Calculated properties

compound; space group; functional; average atomic basin volume of magnesium from Bader analysis [Å³]; average atomic basin volume of zirconium from Bader analysis [Å³]; average atomic basin volume of titanium from Bader analysis [Å³]
MgZr3Ti; #12; r2SCAN; 8.9; 27.9; 16.9